Simulation summary

compound	theory	E_c(top layer) - E_c(bottom layer) [eV]
vertical WTe2/WS2 heterostructure of monolayers	r2SCAN+rVV10 with HSE06 band edges	0.187
vertical MgAl2S4/SnSb2Te4 heterostructure of monolayers	r2SCAN+rVV10 with HSE06 band edges	1.44
vertical Mg(OH)2/ZrNI heterostructure of monolayers	r2SCAN+rVV10 with HSE06 band edges	3.27
SnSb2Te4 on Sb2Te3	r2SCAN+rVV10 with HSE06 band edges	0.0221